Within r²SCAN, MgNiPI (space group Pmm2) is found to have a cell volume V of 97.08 Å³ and a number of formula units Z of 1.
Within RPBE, CsBi3Se5 (space group Pnma) is found to have a unit-cell volume (Z = 4) of 1309 Å³.
Within WC, ordered Ga0.5Al0.5N (space group P3m1, trigonal) is found to have a cell volume V of 44.16 Å³ and a number of atoms in the cell of 4.
Co1 Ge2 Si2 Ta1 (space group R3m, rhombohedral) was studied in r²SCAN, where its unit cell volume (hexagonal axes) equals 278.4 Å³ and its number of formula units Z equals 3.
GdNbO4 (space group I41/amd) was studied in PBE0, where its unit-cell volume equals 360.6 Å³ and its number of atoms in the cell equals 24.
C1 Si7 (space group P3m1, trigonal) was studied in GFN1-xTB (tight binding), where its conventional cell volume (Z = 1) equals 154.2 Å³.
Co5Si3 (cobalt silicide) (space group I4/mcm, tetragonal) was studied in r²SCAN, where its unit cell volume (32 atoms) equals 346.9 Å³ and its volume per atom equals 10.84 Å³.
Within PBEsol, Y2Re2AlSb (yttrium rhenium aluminum antimonide) (space group Amm2, orthorhombic) is found to have a unit cell volume (12 atoms) of 245.6 Å³.